DFT results

HgGa4Sb4Te in R3m, #160
functional: r2SCAN+rVV10 shifted to the HSE06 gap
refractive index at long wavelengths: 3.73
electronic permittivity: 13.9
refractive index at 589 nm: 4.68
birefringence at long wavelengths: 0.031
birefringence at 589 nm: 0.537
onset of direct absorption at 1 per μm: 0.71 eV

AgInSeS in I212121, #24
functional: HSE06+SOC
undoped Seebeck coefficient (a, 900 K): -524 μV/K
undoped Seebeck coefficient (b, 900 K): -510 μV/K
undoped Seebeck coefficient (c, 900 K): -523 μV/K